First-principles data

Compound	Symmetry	Theory	Remark	Result
SrTi(PO$_4$)$_2$	#12	r²SCAN	-	cell volume (24 atoms) 310.6 Å³
MgHgSe2	P1	PET-OMAD-S (machine-learned potential)	-	cell volume 219.2 Å³; number of atoms in the cell 8
ZnCd$_2$WN$_4$	#7	PBEsol	-	cell volume 224.8 Å³; number of atoms in the cell 16
SnGeO3	C2/m	vdW-DF-cx	-	cell volume 269.5 Å³; number of formula units Z 4
inverse Heusler Mn2CoGe	F-43m	r²SCAN	doubtful: the run may have ended in a false, metastable or unconverged electronic or spin state	cell volume (Z = 4) 211.2 Å³
Ba$_2$HfTiO$_6$	#225	r²SCAN	-	cell volume (40 atoms) 544.0 Å³
SrCa$_2$Cu	#99	r²SCAN+SOC	-	cell volume 137.5 Å³; number of formula units Z 1
KH$_2$PO$_4$	#8	r²SCAN0	-	cell volume 201.9 Å³; number of atoms in the cell 16
W$_3$GaC$_2$	#194	PBEsol	-	cell volume 146.7 Å³; number of formula units Z 2
LiBaInBi2	I-4m2	r²SCAN	-	cell volume (Z = 2) 320.9 Å³; volume per atom 32.09 Å³
ZnPtO$_2$	#187	r²SCAN	-	cell volume (4 atoms) 45.20 Å³
WCoRu	Imm2	r²SCAN	-	cell volume (Z = 2) 81.47 Å³
ZrSnPt$_6$	#225	r²SCAN	-	cell volume (Z = 4) 522.8 Å³
VBO4	P3121	r²SCAN+U	-	cell volume (Z = 3) 212.9 Å³
LaLu$_3$S$_4$TeSe	#1	SG4	-	cell volume 277.4 Å³; number of formula units Z 1
TiMo$_3$Fe$_8$	#156	EAM (force field)	-	cell volume 158.1 Å³; number of atoms in the cell 12
akimotoite (MgSiO$_3$)	-	PET-OMAD-S (machine-learned potential)	-	cell volume (hexagonal axes, Z = 6) 265.5 Å³
CuAu-ordered InGaSb2	P-4m2	LAK	-	cell volume 136.4 Å³; number of formula units Z 1
Mg$_2$Co$_2$Sn	#127	r²SCAN	-	cell volume 170.2 Å³; number of formula units Z 2
Lu$_4$Sc$_4$GaAl$_7$O$_{24}$	#2	HSE06	-	cell volume 388.0 Å³; number of formula units Z 1
Ca$_2$Ir$_2$In	#127	PBEsol	-	cell volume 213.4 Å³; number of atoms in the cell 10
Sm$_2$PrMn$_2$Sn$_2$	#63	PBE	-	cell volume 718.8 Å³; number of formula units Z 4
InGaTe$_2$	#164	PET-OMAD-S+D3(BJ) (machine-learned potential)	-	cell volume 484.9 Å³; number of formula units Z 4
LiC2N2Br	C2/m	WC	-	cell volume (12 atoms) 194.7 Å³